First-principles data

Task: estimate the DFT (PBEsol) result for SrZrO3 (strontium zirconate) in Pmc2_1.
Answer: unit-cell volume 137.9 Å³ and number of formula units Z 2

Q: What does r2SCAN meta-GGA give for BiF6Gd in Amm2?
A: The unit-cell volume is 208.2 Å³, the number of atoms in the cell is 16 and the volume per atom is 13.01 Å³.

Task: estimate the r2SCAN meta-GGA result for LiFe3Ni3SiP3 in P-6m2.
Answer: unit-cell volume 128.7 Å³ and number of atoms in the cell 11

Q: What does DFT (PBEsol) give for Hf2Si6Ti in C222?
A: The unit-cell volume is 272.8 Å³, the number of atoms in the cell is 18 and the volume per atom is 15.15 Å³.

Task: estimate the r²SCAN+rVV10 result for Mo2Se5Sn in P312.
Answer: unit-cell volume (48 atoms) 1107 Å³

Q: What does MACE-MPA-0 (machine-learned potential) give for Al5GdNi2 in Immm?
A: The unit-cell volume (Z = 2) is 264.4 Å³ and the volume per atom is 16.52 Å³.

Q: What does r²SCAN+D4 give for SeOBr2 (selenium oxybromide) in I-4?
A: The unit-cell volume (Z = 8) is 942.4 Å³.

Q: What does r2SCAN meta-GGA give for C4Cs3F4O12Pb5PoRb in R3m?
A: The unit-cell volume (hexagonal axes, Z = 3) is 1738 Å³ and the volume per atom is 19.31 Å³.

Q: What does DFT (PBE) give for Cl2Li5PS4 in Amm2?
A: The unit-cell volume is 452.6 Å³ and the number of atoms in the cell is 24.

Task: estimate the DFT-LDA result for MoSeTe in Cm.
Answer: unit-cell volume (24 atoms) 535.4 Å³ and volume per atom 22.31 Å³

Q: What does DFT (PBE) give for Al3N4Sc in P-43m?
A: The unit-cell volume is 93.02 Å³, the number of formula units Z is 1 and the volume per atom is 11.63 Å³.

Task: estimate the DFT (PBE) result for MgO2Sr in Pnma.
Answer: unit-cell volume (Z = 4) 226.8 Å³

Q: What does MACE-MPA-0 (machine-learned potential) give for FeInNiO4 in R3m?
A: The unit-cell volume (hexagonal axes, 21 atoms) is 258.8 Å³ and the volume per atom is 12.32 Å³.

Task: estimate the r2SCAN meta-GGA result for MgTiZn6 in P4/mmm.
Answer: unit-cell volume (8 atoms) 121.0 Å³

Task: estimate the r2SCAN meta-GGA result for Al2CoMn in P4/mmm.
Answer: unit-cell volume (4 atoms) 49.48 Å³

Q: What does r2SCAN meta-GGA give for Ba2O3Pd in Immm?
A: The unit-cell volume is 210.1 Å³ and the number of formula units Z is 2.

Task: estimate the r²SCAN+U result for Co2KO4Sr in I-4.
Answer: unit-cell volume (16 atoms) 227.7 Å³

Task: estimate the OFR2 result for V2C (divanadium carbide) in P-3m1.
Answer: unit-cell volume 32.06 Å³, number of atoms in the cell 3 and volume per atom 10.69 Å³

Task: estimate the HISS result for As3In4N in Pm-3m.
Answer: unit-cell volume 161.2 Å³ and number of formula units Z 1

Q: What does LAK give for BrFeO5Te2 in P2_1/c?
A: The unit-cell volume (72 atoms) is 1272 Å³.

Task: estimate the HSE06 hybrid DFT result for Ag2MnO2Se2Sr2 in I4/mmm.
Answer: unit-cell volume 340.7 Å³ and number of atoms in the cell 18

Q: What does r2SCAN meta-GGA give for Ge2Ru2Ti in P4/mmm?
A: The unit-cell volume (Z = 1) is 76.95 Å³.

Q: What does PET-OMat-S+D3(BJ) (machine-learned potential) give for GaIn2Se3 in C2/m?
A: The unit-cell volume is 611.5 Å³, the number of formula units Z is 4 and the volume per atom is 25.48 Å³.

Task: estimate the r²SCAN+rVV10 result for TiBrClF in P42mc.
Answer: unit-cell volume 173.8 Å³ and number of formula units Z 2